Cu₂MgSi (Cmcm); r2SCAN meta-GGA; width of hyperbolic range: 0.00 eV; mean interband ε2 from 800 to 2500 nm: 24
IrLa₂SrBa (P4/mmm); r2SCAN meta-GGA; width of hyperbolic range: 0.00 eV; mean interband ε2 from 800 to 2500 nm: 27
PbHg₄Li₅ (P4/mmm); r2SCAN meta-GGA; width of hyperbolic range: 0.00 eV; mean interband ε2 from 800 to 2500 nm: 41
MoVTa (P4/nmm); r2SCAN meta-GGA; width of hyperbolic range: 0.00 eV; mean interband ε2 from 800 to 2500 nm: 41